Computed values

With r2SCAN+U, we obtain for silver copper fluoride (AgCu<sub>3</sub>F<sub>6</sub>) in C2/m an average net Bader charge per Ag atom of 0.80 e, an average net Bader charge per Cu atom of 1.22 e and an average net Bader charge per F atom of -0.74 e.

With r2SCAN+rVV10, we obtain for rubidium sodium actinium bromide (RbNa<sub>2</sub>AcBr<sub>6</sub>) in R3 a ΔE<sub>f</sub> of -2.02 eV atom⁻¹.

With r2SCAN, we obtain for Fe<sub>3</sub>Cu<sub>2</sub>Sr<sub>4</sub>O<sub>8</sub>Se<sub>2</sub> in I4/mmm a bulk modulus of 86 GPa.

Calculations on gold copper antimonide (Au<sub>2</sub>CuSb) in P4/mmm with HSE06 yield an electronic density of states near the Fermi level (within about 0.2 eV) of 0.288 states/eV per atom and a mean Fermi velocity ⟨v<sub>F</sub>⟩ of 9.561 10⁵ m/s.